According to isotropic Eliashberg theory in r²SCAN, GaOZr3 (Cmcm) has a superconducting critical temperature Tc (isotropic Migdal–Eliashberg, r2SCAN) of 0.8 K.